Computed values

Compound  Symmetry  Functional  Result
CuLiClBr  R3m, #160  PBE  unit-cell volume (hexagonal axes) 269.3 Å³; number of atoms in the cell 12
PbZnF4  Cmmm  LDA  unit-cell volume 178.7 Å³; number of formula units Z 2
NiSi (nickel monosilicide)  Pmmn, #59  PBEsol  unit-cell volume (4 atoms) 45.23 Å³
C$_{12}$H$_{11}$NO$_{2}$S$_{2}$  P-1, #2  r²SCAN+rVV10  unit-cell volume 551.6 Å³; number of atoms in the cell 56; volume per atom 9.850 Å³
InSbS$_{3}$  Pnma, #62  r²SCAN+rVV10  unit-cell volume 518.6 Å³; number of atoms in the cell 20
ScY$_{2}$LaS$_{4}$  P2/m, #10  r²SCAN  unit-cell volume (Z = 1) 171.8 Å³
CdMg$_{3}$NaP$_{3}$  Pmm2, #25  mBEEF  unit-cell volume (Z = 1) 181.7 Å³
Pb$_{4}$CdSeTe$_{4}$  Imm2, #44  SevenNet-l3i5 (machine-learned potential)  unit-cell volume (Z = 2) 680.2 Å³
LiBO$_{2}$ (lithium metaborate)  Cmc2$_{1}$, #36  r²SCANh  unit-cell volume 151.2 Å³; number of formula units Z 4; volume per atom 9.450 Å³
InAu$_{3}$  I4/mmm, #139  PBEsol  unit-cell volume 286.4 Å³; number of atoms in the cell 16; volume per atom 17.90 Å³
FeCuC  C2/m  r²SCAN  unit-cell volume 402.8 Å³; number of atoms in the cell 36; volume per atom 11.19 Å³
Hf4NiB  P63/mmc  r²SCAN  unit-cell volume 217.1 Å³; number of formula units Z 2
Pd$_{3}$B$_{2}$  P2$_{1}$/c, #14  r²SCAN  unit-cell volume (80 atoms) 970.4 Å³; volume per atom 12.13 Å³
InGaV2O6  C2/m  r²SCAN+U  unit-cell volume 912.0 Å³; number of formula units Z 8; volume per atom 11.40 Å³
Hf$_{3}$Sc$_{2}$N$_{4}$  P-3m1, #164  r²SCAN  unit-cell volume 114.9 Å³; number of formula units Z 1
GaHg$_{2}$CuTe$_{3}$S  Cm, #8  HSE06  unit-cell volume (16 atoms) 462.0 Å³
Co$_{3}$Ge$_{2}$SeS  R3m, #160  PET-OMat-S (machine-learned potential)  unit-cell volume (hexagonal axes) 304.0 Å³; number of formula units Z 3
CrNa$_{4}$SO$_{8}$  Amm2, #38  LDA+U  unit-cell volume (28 atoms) 342.5 Å³
WCo2Cu  I4/mmm  MACE-MPA-0 (machine-learned potential)  unit-cell volume (Z = 2) 96.08 Å³; volume per atom 12.01 Å³
SnC  Fm-3m  PBEsol  unit-cell volume 106.9 Å³; number of formula units Z 4
AgO (silver(I,III) oxide)  P4$_{2}$/mmc, #131  PBE  unit-cell volume (Z = 2) 60.37 Å³
PuCe$_{3}$Na$_{4}$S$_{8}$  R-3m, #166  r²SCAN  unit-cell volume (hexagonal axes) 1182 Å³; number of formula units Z 3; volume per atom 24.63 Å³
FeCd$_{3}$Hg$_{8}$Te$_{12}$  P1, #1  r²SCAN+rVV10  unit-cell volume 817.0 Å³; number of atoms in the cell 24; volume per atom 34.04 Å³
AgCuIrF6  P42nm  r²SCAN  unit-cell volume 242.1 Å³; number of formula units Z 2